We ran PBEsol+DMFT on Nb3W5 [Im-3m, cubic] (ε_biax = -3.6% in the (001) plane) and found that its maximum dynamically screened moment of a d shell in the paramagnetic state is 0.045 Bohr magnetons, its largest instantaneous d-shell moment m_inst is 1.697 Bohr magnetons and its quasiparticle mass renormalisation is 1.024.

We ran PBEsol+DMFT on Zr2PtCo3Ge4 [P-4m2, tetragonal] and found that its maximum dynamically screened moment of a d shell in the paramagnetic state is 0.326 Bohr magnetons, its largest instantaneous d-shell moment m_inst is 1.459 Bohr magnetons and its quasiparticle mass renormalisation is 1.273.

When TaRuVN3 [P3, trigonal] is calculated with PBEsol+DMFT, the maximum dynamically screened moment of a d shell in the paramagnetic state is 0.262 Bohr magnetons, the largest instantaneous d-shell moment m_inst is 1.695 Bohr magnetons and the quasiparticle mass renormalisation is 1.240.

When Ru2CoNi2Al3 [R3m] (+2% uniaxial strain along [1-100]) is calculated with PBEsol+DMFT, the maximum dynamically screened moment of a d shell in the paramagnetic state is 1.682 Bohr magnetons and the largest instantaneous d-shell moment m_inst is 1.925 Bohr magnetons.